First-principles data

Within r2SCAN meta-GGA, tetragonal BrO4P (No. 82) is found to have an elastic shear modulus of 35 GPa and a Young's modulus E of 87 GPa.
Within r2SCAN meta-GGA, tetragonal Cr3Ir4W (No. 139) is found to have an elastic shear modulus of 148 GPa, a Young's modulus E of 369 GPa, a transverse contraction ratio of 0.24, a mass density of 16.4 g/cc, a modulus of hydrostatic compression of 238 GPa and a universal anisotropy of 0.64.
Within r2SCAN meta-GGA, CuAl3 (Pnma) is found to have an elastic shear modulus of 48.5 GPa, a Young's modulus E of 126 GPa, a transverse contraction ratio of 0.30, a mass density of 3.96 g/cc, a modulus of hydrostatic compression of 102 GPa and a universal anisotropy of 0.17.
trigonal CoO9Sr3Ti2 (No. 164) was studied in r2SCAN+U, where its elastic shear modulus equals 116 GPa, its Young's modulus E equals 288 GPa, its transverse contraction ratio equals 0.24, its mass density equals 5.42 g/cc, its modulus of hydrostatic compression equals 185 GPa and its universal anisotropy equals 0.04.
monoclinic BaS4W (No. 14) was studied in r2SCAN meta-GGA, where its elastic shear modulus equals 7 GPa and its Young's modulus E equals 19 GPa.
orthorhombic CaSrZn2 (No. 38) was studied in r2SCAN meta-GGA, where its elastic shear modulus equals 12.6 GPa, its Young's modulus E equals 33.1 GPa, its transverse contraction ratio equals 0.31, its mass density equals 3.72 g/cc, its modulus of hydrostatic compression equals 28.9 GPa and its universal anisotropy equals 1.7.
triclinic P4PdSi4 (No. 1) was studied in r2SCAN meta-GGA, where its elastic shear modulus equals 59.4 GPa, its Young's modulus E equals 148 GPa, its transverse contraction ratio equals 0.24, its mass density equals 3.51 g/cc, its modulus of hydrostatic compression equals 95.1 GPa and its universal anisotropy equals 0.61.
Within r2SCAN meta-GGA, monoclinic P3SbSn2Zn2 (No. 5) is found to have an elastic shear modulus of 38 GPa and a Young's modulus E of 96 GPa.